| compound | space group | functional | result |
|---|---|---|---|
| GaS | Fm-3m, No. 225 | PBE | conventional cell volume 146.3 Å³; number of formula units Z 4 |
| Mg4K4H3F9 | Pm-3n, No. 223 | r2SCAN | volume of the unit cell (40 atoms) 507.2 Å³ |
| ScNa2KI6 | R3, No. 146 | r2SCAN+rVV10 | cell volume V (hexagonal axes) 1160 Å³; number of formula units Z 3 |
| GeTaCSn | Pmm2 | PBEsol | cell volume (Z = 1) 76.83 Å³ |
| Pb5SSe2Te2 | R3m, No. 160 | PET-OMat-S (machine-learned potential) | unit cell volume (hexagonal axes) 943.9 Å³; number of formula units Z 3 |
| SnSc3B | Pm-3m, No. 221 | PBE | conventional cell volume (5 atoms) 100.8 Å³ |
| GaAl3AsSb3 | P3m1 | optB88-vdW | unit cell volume 228.3 Å³; number of formula units Z 1 |
| AlGaSb2 | C222 | PBEsol | unit cell volume 182.3 Å³; number of formula units Z 2 |
| Sc4Ir2Au | R-3m | HSE06 | conventional cell volume (hexagonal axes, 21 atoms) 403.4 Å³; volume per atom 19.21 Å³ |
| Y3ZrN4 | Cmmm | r2SCAN+rVV10 | unit-cell volume (16 atoms) 219.8 Å³; volume per atom 13.74 Å³ |
| Mg8NiAl15O32 | R-3m | r2SCAN | conventional cell volume (hexagonal axes, 168 atoms) 1589 Å³ |
| MgZnS2 | Pna21 | r2SCAN+rVV10 | unit-cell volume 334.7 Å³; number of formula units Z 4 |
| hexagonal La2O3 | P-3m1 | r2SCAN | cell volume (Z = 1) 81.90 Å³; volume per atom 16.38 Å³ |
| NiRuHfSi2 | I-4m2, No. 119 | PET-OMat-S (machine-learned potential) | volume of the conventional unit cell 145.1 Å³; number of formula units Z 2 |
| Sc2Rb2As2S | I4/mmm, No. 139 | PET-MAD-S 1.6 (machine-learned potential) | unit-cell volume 410.1 Å³; number of formula units Z 2; volume per atom 29.29 Å³ |
| Heusler SnMnNi2 | - | PBEsol | unit cell volume (16 atoms) 211.8 Å³ |